Bi2Cu2HfO4Se2 (I4/mmm) was studied in r2SCAN shifted to the HSE06 gap, where its calculated onset above band gap equals 0.39 eV, its onset of direct absorption at 10 per μm equals 2.26 eV, its direct absorption at 589 nm equals 7.3 per μm and its efficiency of an ideal solar cell 0.5 μm thick by direct absorption equals 20.4 %.
Within r2SCAN+rVV10 shifted to the HSE06 gap, C15H15NO2 (P-1) is found to have a calculated onset above band gap of 0.07 eV, an onset of direct absorption at 10 per μm of 2.58 eV, a direct absorption at 589 nm of 0.00 per μm and an efficiency of an ideal solar cell 0.5 μm thick by direct absorption of 13.7 %.
Within r2SCAN shifted to the HSE06 gap, thallium mercury palladium fluoride (TlHg2PdF8) (P-1) is found to have a calculated onset above band gap of 0.22 eV, an onset of direct absorption at 10 per μm of 4.00 eV, a direct absorption at 589 nm of 0.00 per μm and an efficiency of an ideal solar cell 0.5 μm thick by direct absorption of 10.5 %.
Within r2SCAN+rVV10 shifted to the HSE06 gap, the Na-Ca-Mg-Bi compound Na2CaMgBi2 (Pmc21) is found to have a calculated onset above band gap of 0.30 eV, an onset of direct absorption at 10 per μm of 1.91 eV, a direct absorption at 589 nm of 19 per μm and an efficiency of an ideal solar cell 0.5 μm thick by direct absorption of 15.0 %.
Li3Cr2(CO3)2(PO4)2 (P1) was studied in r2SCAN+U shifted to the HSE06 gap, where its calculated onset above band gap equals 0.05 eV, its onset of direct absorption at 10 per μm equals 0.95 eV, its direct absorption at 589 nm equals 7.7 per μm and its efficiency of an ideal solar cell 0.5 μm thick by direct absorption equals 26.3 %.
Within r2SCAN shifted to the HSE06 gap, potassium nickel scandium sulfide (KNiScS3) (P21/m) is found to have a calculated onset above band gap of 0.06 eV, an onset of direct absorption at 10 per μm of 1.45 eV and an efficiency of an ideal solar cell 0.5 μm thick by direct absorption of 31.0 %.
ordered Ba0.5Ca0.5AgSb (P-3m1) was studied in r2SCAN+rVV10 shifted to the HSE06 gap, where its calculated onset above band gap equals 0.81 eV, its onset of direct absorption at 10 per μm equals 1.76 eV, its direct absorption at 589 nm equals 26 per μm and its efficiency of an ideal solar cell 0.5 μm thick by direct absorption equals 3.5 %.
Within r2SCAN shifted to the HSE06 gap+SOC, BiAlSCl4 (I-4) is found to have a calculated onset above band gap of 0.27 eV, an onset of direct absorption at 10 per μm of 3.52 eV, a direct absorption at 589 nm of 0.00 per μm and an efficiency of an ideal solar cell 0.5 μm thick by direct absorption of 5.9 %.
ThZnPN (R-3m) was studied in r2SCAN shifted to the HSE06 gap, where its calculated onset above band gap equals 0.30 eV, its onset of direct absorption at 10 per μm equals 2.95 eV, its direct absorption at 589 nm equals 0.94 per μm and its efficiency of an ideal solar cell 0.5 μm thick by direct absorption equals 17.5 %.
ordered W0.5Mo0.5Te0.5Se1.5 (P3m1) was studied in r2SCAN+rVV10 shifted to the HSE06 gap, where its calculated onset above band gap equals 0.62 eV, its onset of direct absorption at 10 per μm equals 1.82 eV, its direct absorption at 589 nm equals 21 per μm and its efficiency of an ideal solar cell 0.5 μm thick by direct absorption equals 16.3 %.
Within r2SCAN shifted to the HSE06 gap, potassium scandium neptunium sulfide (K3Sc2NpS6) (C2/m) is found to have a calculated onset above band gap of 0.05 eV, an onset of direct absorption at 10 per μm of 2.27 eV, a direct absorption at 589 nm of 4.8 per μm and an efficiency of an ideal solar cell 0.5 μm thick by direct absorption of 23.9 %.
Y3MnO7 (C2221) was studied in r2SCAN+U shifted to the HSE06 gap, where its calculated onset above band gap equals 0.16 eV, its onset of direct absorption at 10 per μm equals 2.08 eV, its direct absorption at 589 nm equals 11 per μm and its efficiency of an ideal solar cell 0.5 μm thick by direct absorption equals 25.4 %.